- Ga5SbP4As2 (space group Cm): GFN1-xTB (tight binding) volume of the conventional unit cell (24 atoms) 558.7 Å³, volume per atom 23.28 Å³
- Bi4SeS5 (space group C2/m): r²SCAN+rVV10 unit cell volume 563.8 Å³, number of atoms in the cell 20
- bismuth (space group P6_3/mmc): GAM (remark: doubtful: it relaxed to a cell whose proportions differ from the given one's by over 8%) conventional cell volume 203.2 Å³, number of atoms in the cell 4
- Y12Gd4O23 (space group P1): DFT-r2SCAN conventional cell volume 607.2 Å³, number of formula units Z 1
- Mo4Se7Te (space group Pm): PBE+D3(BJ) unit-cell volume (12 atoms) 242.8 Å³
- Rb3CrCl6 (space group I4/mmm): DFT-PBEsol volume of the unit cell 655.4 Å³, number of formula units Z 2
- vanadium tetraphosphide (space group C2/c): PET-OMAD-S (machine-learned potential) unit cell volume (Z = 4) 306.2 Å³, volume per atom 15.31 Å³
- CaCu2SiTe4 (space group I-42m): SCAN+rVV10 unit-cell volume (16 atoms) 462.1 Å³, volume per atom 28.88 Å³
- GaRbO2 (space group I-42d): HSEsol unit-cell volume 253.8 Å³, number of atoms in the cell 16
- chalcopyrite lithium indium telluride (space group I-42d): DFT-PBEsol cell volume (Z = 4) 518.8 Å³, volume per atom 32.43 Å³
- hcp germanium: DFT-r2SCAN volume of the unit cell 37.42 Å³, number of atoms in the cell 2, volume per atom 18.71 Å³
- Ni2CuAgO4 (space group P-6m2): HSE03 unit-cell volume (Z = 1) 88.35 Å³
- Cu16Zn7InSn8PTe7Se24 (space group Cm): HSEsol unit cell volume 3067 Å³, number of atoms in the cell 128, volume per atom 23.96 Å³
- SnMg2S4 (space group P4_122): DFT-r2SCAN unit cell volume 604.5 Å³, number of atoms in the cell 28
- Al2OsMo (space group P4mm): DFT-PBE unit-cell volume 58.24 Å³, number of formula units Z 1, volume per atom 14.56 Å³
- GaPtLaSi (space group Cmcm): DFT-PBEsol unit cell volume 321.1 Å³, number of formula units Z 4, volume per atom 20.07 Å³
- Li3Si (space group C2/m): DFT-PBE unit cell volume (24 atoms) 411.4 Å³
- AlGaSrS4 (space group P4/nbm): DFT-r2SCAN cell volume 333.3 Å³, number of atoms in the cell 14
- Nb3Ti2B6 (space group Cmmm): DFT-r2SCAN cell volume 230.1 Å³, number of atoms in the cell 22
- ZnPtTiMg (space group F-43m): DFT-r2SCAN unit cell volume 248.2 Å³, number of atoms in the cell 16
- CuTeAsSe (space group R3m): DFT-HSE06 volume of the unit cell (hexagonal axes) 310.2 Å³, number of atoms in the cell 12
- PaLi2Cs2S4 (space group C2/m): r²SCAN+rVV10 unit cell volume (Z = 2) 472.9 Å³
- CaMgAu (space group Pnma): DFT-r2SCAN volume of the unit cell (12 atoms) 282.1 Å³
- PdNiMgSrSi2 (space group P2_1/m): PET-OMat-S (machine-learned potential) cell volume V 224.4 Å³, number of atoms in the cell 12